DFT results

At the optB88-vdW+U level, YTiNO2 (space group I212121) shows a unit cell volume (20 atoms) of 237.5 Å³.
According to PET-OMat-S (machine-learned potential), C3 Ta1 V1 W2 (space group #160) has a unit-cell volume (hexagonal axes, 21 atoms) of 238.0 Å³ and a volume per atom of 11.33 Å³.
At the RPBE level, Si (space group Ia-3) shows a unit cell volume of 301.6 Å³ and a number of atoms in the cell of 16.
According to DFT-PBE, Zn2La (space group Fd-3m) has a unit cell volume (24 atoms) of 512.7 Å³ and a volume per atom of 21.36 Å³.
At the PET-OMat-S (machine-learned potential) level, C3 Hf1 Zr2 (space group #164) shows a volume of the conventional unit cell (6 atoms) of 77.27 Å³.
At the r2SCAN+rVV10 level, Ge3 Rh1 Sr1 (space group #107) shows a unit-cell volume (10 atoms) of 198.9 Å³ and a volume per atom of 19.89 Å³.
At the DFT-r2SCAN level, Fe3 Pd1 (space group #123) shows a unit-cell volume of 51.24 Å³ and a number of atoms in the cell of 4.
According to WC, Fe1 H1 S2 (space group #58) has a cell volume V (8 atoms) of 92.94 Å³ and a volume per atom of 11.62 Å³.
At the DFT-r2SCAN level, C2 Ge1 La2 Mn4 Si1 (space group #38) shows a unit cell volume of 330.0 Å³, a number of formula units Z of 2 and a volume per atom of 16.50 Å³.
According to HSEsol, Au3 In2 Ni3 Pd1 (space group #8) has a volume of the unit cell of 268.3 Å³ and a number of atoms in the cell of 18.
According to DFT-HSE06, As7 P1 Sc3 Y5 (space group #160) has a unit cell volume (hexagonal axes, Z = 3) of 1091 Å³.
According to r2SCAN+rVV10, I6 Rb4 Sr1 (space group #167) has a unit cell volume (hexagonal axes, Z = 6) of 3046 Å³ and a volume per atom of 46.15 Å³.
At the DFT-r2SCAN level, Be1 Ge1 S3 (space group #4) shows a unit cell volume of 386.2 Å³ and a number of formula units Z of 4.
At the DFT-r2SCAN level, N2 O1 Ta2 (space group #157) shows a volume of the conventional unit cell of 171.2 Å³, a number of formula units Z of 3 and a volume per atom of 11.41 Å³.
According to r2SCAN+rVV10, Li1 Mg2 S8 Tl1 Zn4 (space group #31) has a unit-cell volume (Z = 2) of 673.3 Å³.
According to DFT-r2SCAN, Ge1 Mg2 O6 Si1 (space group #9) has a unit cell volume (40 atoms) of 419.3 Å³ and a volume per atom of 10.48 Å³.
According to DFT-r2SCAN, Ca2 N1 Zn1 (space group #63) has a unit cell volume (16 atoms) of 325.6 Å³ and a volume per atom of 20.35 Å³.
At the DFT-r2SCAN level, Ge1 Pb1 Tm3 (space group #221) shows a unit cell volume of 157.3 Å³ and a number of atoms in the cell of 5.
At the PET-OMAD-S (machine-learned potential) level, C1 Ge2 Pb1 (space group #187) shows a unit cell volume (Z = 2) of 165.1 Å³.
According to DFT-PBEsol, Al1 Ga3 N4 (space group #8) has a volume of the conventional unit cell of 178.2 Å³ and a number of formula units Z of 2.
According to DFT-r2SCAN, Ca4 Hg1 La2 Sr1 (space group #123) has a unit-cell volume of 325.3 Å³, a number of formula units Z of 1 and a volume per atom of 40.66 Å³.
At the DFT-HSE06 level, Cu2 Hg1 Se3 Sn1 Te1 (space group #8) shows a unit-cell volume (16 atoms) of 420.0 Å³ and a volume per atom of 26.25 Å³.
At the SevenNet-l3i5 (machine-learned potential) level, alarsite (AlAsO4) shows a unit cell volume (18 atoms) of 261.2 Å³ and a volume per atom of 14.51 Å³.
According to OFR2, C2 Ta1 W2 (space group #71) has a cell volume of 119.7 Å³ and a number of atoms in the cell of 10.